{"compound": "Sn3Se4", "space_group": "#166", "method": "r²SCAN", "net magnetic moment [μB per formula unit]": 0.00}
{"compound": "Li3Co2VO6", "space_group": "C2", "method": "r2SCAN+U", "net magnetic moment per formula unit [μB]": 0.00}
{"compound": "ScFePd6", "space_group": "P4/mmm", "method": "r²SCAN", "total spin moment [μB/formula unit]": 4.4}
{"compound": "BaSr2Hf2O7", "space_group": "I4/mmm", "method": "PBE0", "net moment [μB per formula unit]": 0.00}
{"compound": "BaBeSi", "space_group": "P4/nmm", "method": "r²SCAN", "magnetic moment [μB per formula unit]": 0.00}
{"compound": "Y4O3N2", "space_group": "#63", "method": "r²SCAN", "net magnetic moment per formula unit [μB]": 0.00}
{"compound": "Ca2Pd6Al11", "space_group": "#166", "method": "r²SCAN", "magnetic moment [μB per formula unit]": 0.00}
{"compound": "NaTaWO6", "space_group": "#139", "method": "r²SCAN", "magnetic moment per formula unit [μB]": 0.00}
{"compound": "Ba2Pu2O7", "space_group": "Imma", "method": "r2SCAN+U", "total spin moment [μB per formula unit]": 6.00}
{"compound": "LaYPt4Ni6", "space_group": "#71", "method": "r²SCAN", "remark": "another spin order may be lower", "net magnetic moment per formula unit [μB]": 3.82}
{"compound": "NbVSe6", "space_group": "P21/m", "method": "r2SCAN+D4", "total spin moment per formula unit [μB]": 0.00}
{"compound": "tetragonal Sr2NiWO6", "method": "r2SCAN+U", "magnetic moment [μB per formula unit]": 0.00}
{"compound": "Pt2Co3", "space_group": "R-3m", "method": "HISS", "remark": "another spin order may be lower", "magnetic moment [μB per formula unit]": 6.82}
{"compound": "CsHIF7", "space_group": "P-1", "method": "GGA-PBE", "magnetic moment [μB per formula unit]": 0.00}
{"compound": "Sr4ZnGa", "space_group": "#123", "method": "r2SCAN+rVV10", "total spin moment [μB per formula unit]": 0.56}
{"compound": "Sc2AsS", "space_group": "#194", "method": "r²SCAN", "net moment per formula unit [μB]": 0.00}
{"compound": "CoPtV2Si4", "space_group": "Pm", "method": "WC", "net moment per formula unit [μB]": 0.22}
{"compound": "CuZn2AlS4", "space_group": "#7", "method": "HSE", "magnetic moment [μB/formula unit]": 0.00}
{"compound": "NiBr2", "space_group": "#166", "method": "r2SCAN+U+rVV10", "total spin moment [μB/formula unit]": 0.00}
{"compound": "WV2S2Se4", "space_group": "#8", "method": "rVV10", "remark": "another spin order may be lower", "total magnetic moment [μB per formula unit]": 1.34}
{"compound": "Ba2NF", "space_group": "#166", "method": "r²SCAN", "magnetic moment per formula unit [μB]": 0.00}
{"compound": "chalcopyrite BeSiAs2", "method": "r2SCAN+rVV10", "magnetic moment [μB per formula unit]": 0.00}
{"compound": "MnFe2Pt", "space_group": "#139", "method": "MS1", "remark": "not the ground state", "magnetic moment [μB per formula unit]": 9.28}
{"compound": "CeAl4", "space_group": "#139", "method": "GGA-PBEsol", "remark": "the magnetic order is undecided", "net magnetic moment [μB/formula unit]": 0.00}
{"compound": "FeCoNi", "space_group": "#156", "method": "rev-vdW-DF2", "remark": "another spin order may be lower", "net moment [μB per formula unit]": 4.60}
{"compound": "Cs6AgSbTe", "space_group": "#44", "method": "r2SCAN+rVV10", "magnetic moment per formula unit [μB]": 0.00}
{"compound": "AlIrCo4", "space_group": "F-43m", "method": "revTPSS", "remark": "another spin order may be lower", "magnetic moment per formula unit [μB]": 6.97}
{"compound": "SnSb2", "space_group": "#164", "method": "GGA-PBEsol", "net moment [μB per formula unit]": 0.00}
{"compound": "Ti3Ta2Ir3O", "space_group": "#193", "method": "GGA-PBEsol", "total spin moment [μB per formula unit]": 0.00}
{"compound": "Cr2S3", "space_group": "#167", "method": "DFT-LDA", "total spin moment [μB/formula unit]": 6.0}
{"compound": "NaGdTiO4", "space_group": "P4/nmm", "method": "r²SCAN", "net magnetic moment [μB per formula unit]": 0.00}
{"compound": "SrIn3", "space_group": "#140", "method": "r2SCAN+rVV10", "total magnetic moment [μB per formula unit]": 0.00}